Within r²SCAN, Fe₂RuGa [Fm3̄m] (remark: another spin order may be lower) is found to have a total magnetic moment of 6.52 μB/formula unit.

perovskite-type rubidium tantalate was studied in GGA-PBEsol, where its total magnetic moment equals 0.00 μB/formula unit.

Ir₃Si [I4/mcm] was studied in GGA-PBEsol, where its total magnetic moment equals 0.00 μB/formula unit.

CoAu₂CuIn₂ [P3m1] was studied in OFR2 (remark: another spin order may be lower), where its total magnetic moment equals 0.74 μB/formula unit.

Fe4Ge3 [P21/m] was studied in r²SCAN, where its total magnetic moment equals 0.00 μB/formula unit.

SrNb2O4 [Pbcm] was studied in HSE, where its total magnetic moment equals 0.00 μB/formula unit.

Within r²SCAN, Y₂FeIr₂ [Immm] is found to have a total magnetic moment of 0.00 μB/formula unit.

Ti₂MnCoSb₂ [R3m] was studied in BEEF-vdW (remark: another spin order may be lower), where its total magnetic moment equals 1.95 μB/formula unit.

Within GGA-PBEsol, TcPtB [R3̄m] is found to have a total magnetic moment of 0.00 μB/formula unit.

Sr₂ReCdO₆ [Fm3̄m] was studied in LDA+U (remark: another spin order may be lower), where its total magnetic moment equals 0.98 μB/formula unit.

Within r²SCAN, LiCaTiTaO₆ [P2₁] is found to have a total magnetic moment of 0.00 μB/formula unit.

BaNi2Al3 [Cmcm] was studied in r²SCAN, where its total magnetic moment equals 0.00 μB/formula unit.

Within r2SCAN+U, Rb2TiVCl6 [P-3m1] is found to have a total magnetic moment of 0.00 μB/formula unit.

Within r2SCAN+U, ferrobustamite (Ca₅FeSi₆O₁₈) is found to have a total magnetic moment of 4.00 μB/formula unit.

Within r²SCAN, ε-tantalum nitride [P6̄2m] is found to have a total magnetic moment of 0.00 μB/formula unit.

Zr4Ta3C5H4 [P-3m1] was studied in GGA-PBE, where its total magnetic moment equals 0.00 μB/formula unit.

Ba₄SbTe₂Br [I4/mmm] was studied in r2SCAN+rVV10, where its total magnetic moment equals 0.00 μB/formula unit.

Within HSE, Ge₁₁S₂ [Cmcm] is found to have a total magnetic moment of 0.00 μB/formula unit.

Within PBE+U, marcasite iron ditelluride (remark: in its own antiferromagnetic order) is found to have a total magnetic moment of 0.00 μB/formula unit.

Within optB86b-vdW, Ge₂Se₃ [R3̄m] is found to have a total magnetic moment of 0.00 μB/formula unit.

1T-Lu₂CCl₂ [P3̄m1] was studied in r2SCAN+rVV10, where its total magnetic moment equals 0.00 μB/formula unit.

Within vdW-DF-cx, TiHg [P4/mmm] (remark: doubtful; other calculations of this phase find no net moment) is found to have a total magnetic moment of 0.75 μB/formula unit.

Th2BP [R-3m] was studied in r²SCAN, where its total magnetic moment equals 0.00 μB/formula unit.

Within r²SCAN, HfInGa2 [I-4m2] is found to have a total magnetic moment of 0.00 μB/formula unit.